Within r2SCAN+rVV10, BaRh2Bi2 (Fddd) is found to have a 450 nm reflectance of 37 %, a 550 nm reflectance of 42 %, a 633 nm reflectance of 48 % and a 650 nm reflectance of 49 %.
Within r2SCAN, Y₅Ru₂Sn (I4/mcm) is found to have an Y 4d partial density of states at the Fermi level per eV per Y atom of 0.75, a Ru 4d partial density of states at the Fermi level per eV per Ru atom of 0.51, a Sn 5s partial density of states at the Fermi level per eV per Sn atom of 0.017 and a Sn 5p partial density of states at the Fermi level per eV per Sn atom of 0.39.
S_As in sinnerite (Cu₆As₄S₉) (1a site at (0.87, 0.29, 0.37)) was studied in r2SCAN with HSE06 band edges (remark: further charges may be stable), where its (0/-) acceptor level above the valence band equals 0.09 eV and its (0/-) acceptor level below the conduction band equals 1.02 eV.
Within PBEsol+DMFT, CoFe3N4 (Pc) is found to have a largest persistent d-electron local moment in the paramagnet of 0.288 μ_B, a highest instantaneous on-site magnetic moment of the d electrons of 1.861 μ_B and a mass enhancement m*/m of 1.403.
V₄Cr₃Co (Pmmm) was studied in r2SCAN, where its Co local moment equals 1.34 μ_B.
Within r2SCAN, LaPd₂In₂ (P2₁/m) is found to have an absorptive part of the interband relative permittivity at 3 eV of 8.4 and an absorptive part of the interband relative permittivity at 5 eV of 6.8.
Within r2SCAN, CoGe (Pnma) is found to have a vibrational free energy at 50 K of 39 meV/atom, a vibrational free energy at 100 K of 37 meV/atom, a vibrational free energy at 200 K of 23 meV/atom, a vibrational free energy at 298 K of 0.0 meV/atom, a vibrational free energy at 600 K of -114 meV/atom and a vibrational free energy at 1000 K of -325 meV/atom.
Ca₂La₄As₃N₂ (I4/mmm) was studied in r2SCAN+rVV10, where its width of the hyperbolic region equals 0.46 eV and its average interband dielectric loss factor ε″ over the 800–2500 nm band equals 1.0.
CaSiN2 (Pna21) was studied in r2SCAN, where its mean atoms-in-molecules (AIM) charge on Ca equals 1.49 e, its mean atoms-in-molecules (AIM) charge on Si equals 3.16 e and its mean atoms-in-molecules (AIM) charge on N equals -2.32 e.
Within HSE06 + spin-orbit coupling, valence-band holes in La₂OSeF₂ (R3̄m) is found to have a thermopower at 900 K for a doping level of 1e+18 cm⁻³ of 673 uV/K, a thermopower at 900 K for a doping level of 1e+19 cm⁻³ of 476 uV/K, a thermopower at 900 K for a doping level of 1e+20 cm⁻³ of 282 uV/K and a thermopower at 900 K for a doping level of 1e+21 cm⁻³ of 124 uV/K.
The (0001) surface of GaGeO3 (P-31m) (ending in Ge over 3 O) was studied in r2SCAN, where its WF equals 5.41 eV.
Neutral V_Pd (site 3 of 4) in YNb₂Pd₉ (I4/mmm) (24 atoms/cell) was studied in PBEsol, where its density of states within about 0.4 eV of the Fermi energy equals 0.466 states/eV per atom.